{"compound": "Bi1 Cs2 H1 Zn1", "space_group": "P2_1/m, No. 11", "method": "r2SCAN+rVV10", "calculated E_gap [eV]": 1.4}
{"compound": "Cd5 Hg1 S2 Te4", "space_group": "P3m1, No. 156", "method": "r2SCAN meta-GGA", "heat of formation [eV per atom]": -0.5}
{"compound": "Ge4 La3 Pd4", "space_group": "Immm, No. 71", "system": "(103) surface", "method": "r2SCAN meta-GGA", "surface energy σ [J/m2]": 1.2}
{"compound": "monoclinic arsenic(III) selenide", "space_group": "P2_1/c, No. 14", "system": "Be at the As position", "method": "r2SCAN+rVV10, against HSE06's band edges", "acceptor level position above Ev [eV]": 0.48, "deepest defect transition level, from the nearer of the VBM and CBM [eV]": 0.48, "defect luminescence band maximum [eV]": 1.24, "defect capture barrier Eb (classical) [eV]": 1.39}
{"compound": "Ba1 Ca2 Ga2 Ge2", "space_group": "Immm, No. 71", "method": "r2SCAN meta-GGA", "C44 [GPa]": 35.5, "C55 [GPa]": 37.1, "C66 [GPa]": 37.0}
{"compound": "Al3 B1 P1 Sb3", "space_group": "R3m, No. 160", "method": "OFR2", "heat of formation [eV per atom]": 0.1}
{"compound": "Br2 I4 Np1 Tl2", "space_group": "C2/m, No. 12", "method": "HSE06 hybrid DFT", "calculated E_gap [eV]": 2.3}
{"compound": "C10H26O6P2Sn", "space_group": "P-1, No. 2", "system": "free holes", "method": "HSE06 + SOC", "remark": "The holes are so heavy that they may hop rather than move in bands, which the calculation assumes", "thermopower at room temperature for a doping level of 1e+18 cm⁻³ [μV/K]": 673, "thermopower at room temperature for a doping level of 1e+19 cm⁻³ [μV/K]": 475, "thermopower at room temperature for a doping level of 1e+20 cm⁻³ [μV/K]": 278, "thermopower at room temperature for a doping level of 1e+21 cm⁻³ [μV/K]": 100}
{"compound": "RuAs2(010) on a ZnGeP2(101) substrate", "method": "r2SCAN+rVV10 with HSE06 band edges", "valence-band edge of RuAs2 above that of ZnGeP2 [eV]": -0.23, "conduction-band edge of RuAs2 above that of ZnGeP2 [eV]": -1.10}
{"compound": "full-Heusler Ru2TiGe", "method": "vdW-DF-cx", "heat of formation [eV per atom]": -0.7}
{"compound": "Al2 Hg1 Se2 Te2", "space_group": "C2, No. 5", "method": "r2SCAN meta-GGA", "remark": "without LO-TO splitting", "top zone-centre optical mode [cm⁻¹]": 361}
{"compound": "Ni7 O10", "space_group": "P2/m, No. 10", "method": "r2SCAN+U", "largest atom-resolved magnetic moment [μB]": 1.66, "saturation magnetization [T]": 0.00, "energy advantage of parallel spin alignment over the best alternative arrangement [meV per magnetic atom]": -82}
{"compound": "K1 Rb2 Te4 U1", "space_group": "P2/m, No. 10", "method": "r2SCAN+rVV10", "max. atomic-sphere spin moment ms [μB]": 1.73}
{"compound": "Cr1 Cu1 Pd2", "space_group": "P4/mmm, No. 123", "method": "r2SCAN meta-GGA", "cell volume per atom [Å³/atom]": 14}
{"compound": "B2NP", "space_group": "P3m1", "system": "at 16 GPa", "method": "MN12-L", "calculated E_gap [eV]": 0.0}
{"compound": "As1 P5", "space_group": "Cm, No. 8", "system": "at 300 K", "method": "r2SCAN+rVV10", "phonon frequency at which cumulative κ_lat reaches 50% of the total [cm⁻¹]": 77, "phonon frequency at which cumulative κ_lat reaches 90% of the total [cm⁻¹]": 172}
{"compound": "Ga1 Mg4 Pt5", "space_group": "P4/mmm, No. 123", "method": "r2SCAN meta-GGA", "electric field gradient Vzz at Ga [×10²¹ V/m²]": -2.24, "EFG asymmetry (Ga)": 0.00, "abs(CQ) for Ga [MHz]": 9.26, "highest Ga NQR frequency [MHz]": 4.63}
{"compound": "NaPbAlF6", "space_group": "P-31c", "method": "HSE06 hybrid DFT", "calculated minimum vertical gap between the valence and conduction bands [eV]": 6.70, "calculated band-gap energy (incl. SOC) [eV]": 6.09, "calculated smallest direct gap including spin–orbit coupling (SOC) [eV]": 6.11}
{"compound": "Hf2 Sc3 Si4", "space_group": "P4_12_12, No. 92", "system": "(100) surface, terminated by 2 Si, with Sc beneath", "method": "r2SCAN meta-GGA", "direction-averaged surface stress (tensile positive) [N/m]": 1.6}
{"compound": "F8 Pb1 Sr1 Zn2", "space_group": "I-4, No. 82", "method": "r2SCAN meta-GGA", "heat of formation [eV per atom]": -3.0}
{"compound": "Ca2MgTe3", "space_group": "P2/m", "system": "(101) surface", "method": "r2SCAN+rVV10", "surface energy σ [J/m2]": 0.5}
{"compound": "SrPt", "space_group": "P63/mmc", "method": "HSE06 with spin-orbit coupling", "HSE06 band gap including spin–orbit coupling [eV]": 0.00, "E_inv (HSE06, negative for inverted bands) [eV]": -1.84, "topological energy gap from the HSE06 hybrid functional [eV]": 0.00}
{"compound": "Mg1 O6 Si2 Sn1", "space_group": "C2/c, No. 15", "system": "(001) surface, 10.3 Å film", "method": "MS-B86bl", "remark": "doubtful: it includes the strain energy of another functional's geometry", "surface energy σ [J/m2]": 0.6}
{"compound": "Ir1 S4 Sb1", "space_group": "C2/m, No. 12", "method": "r2SCAN+rVV10", "Bader partial charge averaged over Ir sites [e]": 0.64, "Bader partial charge averaged over Sb sites [e]": 1.60, "Bader partial charge averaged over S sites [e]": -0.56}